{"formula": "Nb₂ZrHfN₄", "sg": "Cmmm, No. 65", "xc": "PBEsol", "mass per unit volume [g/cm^3]": 9.614, "average nearest-neighbor distance [Å]": 2.216, "unit-cell parameter a [Å]": 6.292, "b lattice parameter [Å]": 8.912, "cell parameter along the c axis [Å]": 3.151, "average nearest-neighbor distance at the 6-coordinate Nb site [Å]": 2.227}